Computed values

compound  symmetry  method  result
BiGaMg  Pnma  r2SCAN+rVV10  field gradient Vzz (Mg) 0.35 ×10²¹ V/m²; field gradient's asymmetry (Mg) 0.39; quadrupole coupling size (Mg) 1.67 MHz; highest NQR line (Mg) 0.486 MHz; field gradient Vzz (Ga) -5.06 ×10²¹ V/m²; field gradient's asymmetry (Ga) 0.14
Br6CaTlV  C2/c  r2SCAN+U+rVV10  field gradient Vzz (V) 6.93 ×10²¹ V/m²; field gradient's asymmetry (V) 0.39; quadrupole coupling size (V) 8.71 MHz; highest NQR line (V) 1.84 MHz
Be2Cl6HgTl2  P-1  r2SCAN+rVV10  field gradient Vzz (Tl) -4.72 ×10²¹ V/m²; field gradient Vzz (Be) -0.30 ×10²¹ V/m²; field gradient's asymmetry (Be) 0.77; quadrupole coupling size (Be) 0.385 MHz; highest NQR line (Be) 0.211 MHz
MgHg2Cd2Se5  I-4m2  r2SCAN+rVV10  field gradient Vzz (Mg) 0.42 ×10²¹ V/m²; field gradient's asymmetry (Mg) 0.00; quadrupole coupling size (Mg) 2.03 MHz; highest NQR line (Mg) 0.609 MHz; field gradient Vzz (Cd) -0.131 ×10²¹ V/m²
Au2Ca4Ge  R-3m  r2SCAN  field gradient Vzz (Ge) 1.83 ×10²¹ V/m²; field gradient's asymmetry (Ge) 0.00; quadrupole coupling size (Ge) 8.69 MHz; highest NQR line (Ge) 1.45 MHz
PtSeTe  P3m1  r2SCAN+rVV10  field gradient Vzz (Te) -7.58 ×10²¹ V/m²; field gradient's asymmetry (Te) 0.00; field gradient Vzz (Se) -1.52 ×10²¹ V/m²; field gradient's asymmetry (Se) 0.00
As4Ni4TiZr2  Pm  r2SCAN  field gradient Vzz (Ti) -1.68 ×10²¹ V/m²; field gradient's asymmetry (Ti) 0.97; quadrupole coupling size (Ti) 10.0 MHz; highest NQR line (Ti) 1.93 MHz
1:2 ordered perovskite barium calcium tantalate  -  r2SCAN  field gradient Vzz (Ca) -1.28 ×10²¹ V/m²; field gradient's asymmetry (Ca) 0.00; quadrupole coupling size (Ca) 1.27 MHz; highest NQR line (Ca) 0.272 MHz; field gradient Vzz (Ta) 4.75 ×10²¹ V/m²; field gradient's asymmetry (Ta) 0.00
AuF6Rb  R-3  r2SCAN  field gradient Vzz (Rb) 0.99 ×10²¹ V/m²; field gradient's asymmetry (Rb) 0.00; quadrupole coupling size (Rb) 3.21 MHz; highest NQR line (Rb) 1.60 MHz; field gradient Vzz (F) 29.0 ×10²¹ V/m²; field gradient's asymmetry (F) 0.05
CsHoO8Se2  P-3  r2SCAN  field gradient Vzz (Cs) 6.09 ×10²¹ V/m²; field gradient's asymmetry (Cs) 0.00; quadrupole coupling size (Cs) 0.505 MHz; highest NQR line (Cs) 0.108 MHz; field gradient Vzz (Se) -6.31 ×10²¹ V/m²; field gradient's asymmetry (Se) 0.00
Ba2CsF11Fe2  I4/mmm  r2SCAN+U  field gradient Vzz (Cs) -7.28 ×10²¹ V/m²; field gradient's asymmetry (Cs) 0.00; quadrupole coupling size (Cs) 0.603 MHz; highest NQR line (Cs) 0.129 MHz; field gradient Vzz (Ba) -1.57 ×10²¹ V/m²; field gradient's asymmetry (Ba) 0.00
Pt2HfO6  P-31m  r2SCAN  field gradient Vzz (Hf) -0.83 ×10²¹ V/m²; field gradient's asymmetry (Hf) 0.00; quadrupole coupling size (Hf) 67.5 MHz; highest NQR line (Hf) 14.5 MHz; field gradient Vzz (O) -14.0 ×10²¹ V/m²; field gradient's asymmetry (O) 0.26
CuAu-type copper indium sulfide  -  r2SCAN  field gradient Vzz (Cu) -0.39 ×10²¹ V/m²; field gradient's asymmetry (Cu) 0.00; quadrupole coupling size (Cu) 2.09 MHz; highest NQR line (Cu) 1.05 MHz; field gradient Vzz (In) -0.36 ×10²¹ V/m²; field gradient's asymmetry (In) 0.00
Er2FeGa8  P4/mmm  r2SCAN  field gradient Vzz (Fe) 1.11 ×10²¹ V/m²; field gradient's asymmetry (Fe) 0.00
Ca4InRu  C2/c  r2SCAN  field gradient Vzz (Ru) 2.70 ×10²¹ V/m²; field gradient's asymmetry (Ru) 0.82; quadrupole coupling size (Ru) 30.0 MHz; highest NQR line (Ru) 8.18 MHz; field gradient Vzz (In) -7.64 ×10²¹ V/m²; field gradient's asymmetry (In) 0.20
BCaFeN  P4/nmm  r2SCAN  field gradient Vzz (B) -2.60 ×10²¹ V/m²; field gradient's asymmetry (B) 0.00; quadrupole coupling size (B) 2.55 MHz; highest NQR line (B) 1.28 MHz; field gradient Vzz (N) -2.85 ×10²¹ V/m²; field gradient's asymmetry (N) 0.00
Mg3In5Ga3  P-62m  r2SCAN  field gradient Vzz (Mg) 1.55 ×10²¹ V/m²; field gradient's asymmetry (Mg) 0.09; quadrupole coupling size (Mg) 7.48 MHz; highest NQR line (Mg) 2.24 MHz; field gradient Vzz (Ga) -5.17 ×10²¹ V/m²; field gradient's asymmetry (Ga) 0.57
AuSnSr  C2/m  r2SCAN  field gradient Vzz (Sr) 1.69 ×10²¹ V/m²; field gradient's asymmetry (Sr) 0.71; quadrupole coupling size (Sr) 12.4 MHz; highest NQR line (Sr) 1.98 MHz; field gradient Vzz (Sn) 14.4 ×10²¹ V/m²; field gradient's asymmetry (Sn) 0.13
Au3In2Ga2  C2/m  r2SCAN  field gradient Vzz (In) 15.8 ×10²¹ V/m²; field gradient's asymmetry (In) 0.25; quadrupole coupling size (In) 296 MHz; highest NQR line (In) 49.0 MHz; field gradient Vzz (Ga) -7.14 ×10²¹ V/m²; field gradient's asymmetry (Ga) 0.24
SrLaIr4Ge4  P4/mmm  r2SCAN  field gradient Vzz (Sr) -4.61 ×10²¹ V/m²; field gradient's asymmetry (Sr) 0.00; quadrupole coupling size (Sr) 34.0 MHz; highest NQR line (Sr) 5.66 MHz; field gradient Vzz (La) -9.67 ×10²¹ V/m²; field gradient's asymmetry (La) 0.00
BiMg2O6P  Cmcm  r2SCAN  field gradient Vzz (Bi) -42.4 ×10²¹ V/m²; field gradient's asymmetry (Bi) 0.15; quadrupole coupling size (Bi) 433 MHz; highest NQR line (Bi) 72.0 MHz; field gradient Vzz (Mg) 1.33 ×10²¹ V/m²; field gradient's asymmetry (Mg) 0.43
Ag2Ba6IrPd  R3  r2SCAN  field gradient Vzz (Pd) -0.43 ×10²¹ V/m²; field gradient's asymmetry (Pd) 0.00; quadrupole coupling size (Pd) 6.80 MHz; highest NQR line (Pd) 2.04 MHz
PdPt3Zn  P2_1/m  r2SCAN  field gradient Vzz (Pd) 2.15 ×10²¹ V/m²; quadrupole coupling size (Pd) 34.3 MHz; highest NQR line (Pd) 10.1 MHz; field gradient Vzz (Zn) -2.63 ×10²¹ V/m²; field gradient's asymmetry (Zn) 0.31
Al3Hf2N3Sc4  C2/c  r2SCAN  field gradient Vzz (Hf) 5.31 ×10²¹ V/m²; field gradient's asymmetry (Hf) 0.38; quadrupole coupling size (Hf) 432 MHz; highest NQR line (Hf) 91.3 MHz
F4H8N2OV  Pna2_1  r2SCAN+U+rVV10  field gradient Vzz (V) 6.01 ×10²¹ V/m²; field gradient's asymmetry (V) 0.17; quadrupole coupling size (V) 7.56 MHz; highest NQR line (V) 1.61 MHz; field gradient Vzz (O) -1.12 ×10²¹ V/m²; field gradient's asymmetry (O) 0.41
Ni5Zn  Cmmm  r2SCAN  field gradient Vzz (Zn) -0.03 ×10²¹ V/m²
AsSc2Se  R-3m  r2SCAN  field gradient Vzz (Sc) 0.18 ×10²¹ V/m²; field gradient's asymmetry (Sc) 0.00; quadrupole coupling size (Sc) 0.984 MHz; highest NQR line (Sc) 0.211 MHz; field gradient Vzz (As) 0.38 ×10²¹ V/m²; field gradient's asymmetry (As) 0.00
Ba4Br6O  P6_3mc  r2SCAN+rVV10  field gradient Vzz (O) 0.66 ×10²¹ V/m²; field gradient's asymmetry (O) 0.00; quadrupole coupling size (O) 0.408 MHz; highest NQR line (O) 0.123 MHz
AuInS2  Pnma  r2SCAN+rVV10  field gradient Vzz (In) 14.4 ×10²¹ V/m²; field gradient's asymmetry (In) 0.11; quadrupole coupling size (In) 269 MHz; highest NQR line (In) 44.8 MHz
Al4CuRu3  Pmmm  r2SCAN  field gradient Vzz (Cu) 5.03 ×10²¹ V/m²; field gradient's asymmetry (Cu) 0.20; quadrupole coupling size (Cu) 26.8 MHz; highest NQR line (Cu) 13.5 MHz
Ag3AlAu12  P4/mmm  r2SCAN  field gradient Vzz (Al) -0.24 ×10²¹ V/m²; field gradient's asymmetry (Al) 0.00; quadrupole coupling size (Al) 0.837 MHz; highest NQR line (Al) 0.251 MHz
CaLaMgNbO6  Cm  r2SCAN  field gradient Vzz (Nb) -2.23 ×10²¹ V/m²; field gradient's asymmetry (Nb) 0.60; quadrupole coupling size (Nb) 17.3 MHz; highest NQR line (Nb) 2.79 MHz